First-principles data

CaSr2BaSe4 in P2/m, substitutional tellurium on the selenium site (Te(Se)) (next to 2 Ba, 1 Ca and 3 Sr), site fraction 1/16
functional: N12
remark: doubtful: it includes the strain energy of another functional's geometry
substitution energy: 0.87 eV

ScZr4 in C2/m, Nb substituting for Zr, 1 in 24
functional: HSE06 hybrid DFT
substitution energy: 0.41 eV